First-principles data

Compound & Symmetry & Case & Functional & Remark & Result \\
\hline
CoP2 & P21/c & at 600 K & r2SCAN & - & phonon frequency at 50% of cumulative κ$_{lat}$ (grain size 100 nm) 175 cm-1; phonon frequency at 90% of cumulative κ$_{lat}$ (grain size 100 nm) 279 cm-1 \\
Ni$_2$CuSn$_4$ & R$\bar{3}$m & - & r2SCAN & - & volume 18.6 Å³/atom \\
BaIrSiO6 & P312 & - & SevenNet-l3i5 (machine-learned potential) & without LO-TO splitting & highest phonon wavenumber at q = 0 (without LO–TO splitting) 698 cm-1 \\
VO(SeO$_3$)·H$_2$O & P$\bar{1}$ & - & r2SCAN+U+rVV10 & - & average self-force constant of V 492 N/m; average self-force constant of H 273 N/m; average self-force constant of Se 524 N/m; average self-force constant of O 322 N/m \\
Zn$_2$SnSiAs$_4$ & I$\bar{4}$ & - & r2SCAN & signs depend on the cell's orientation & SHG coefficient d$_{14}$ -128 pm/V; SHG coefficient d$_{31}$ -24.3 pm/V \\
Li$_2$Au$_2$GaGe & P$\bar{6}$m2 & - & r2SCAN & - & imaginary part of the dielectric constant due to interband transitions at 0.5 eV 31; imaginary part of the dielectric constant due to interband transitions at 0.75 eV 26; imaginary part of the dielectric constant due to interband transitions at 1 eV 42; imaginary part of the dielectric constant due to interband transitions at 1.25 eV 27; imaginary part of the dielectric constant due to interband transitions at 1.5 eV 19; imaginary part of the dielectric constant due to interband transitions at 2 eV 18 \\
Sr$_3$TaP$_3$O & Pnma & - & HSE06 & - & calculated direct gap E$_g$^dir 2.01 eV; calculated E$_g$^SOC 1.98 eV; calculated minimum vertical band gap in the presence of SOC 2.01 eV \\
Ta$_2$Cr$_3$Cu & P6$_3$/mmc & - & r2SCAN & - & modulus of rigidity (G) 82.0 GPa; tensile modulus 216 GPa; Poisson's coefficient ν 0.31; crystal density 11.8 g cm⁻³; bulk modulus (K) 190 GPa; universal anisotropy factor A$_U$ 0.23 \\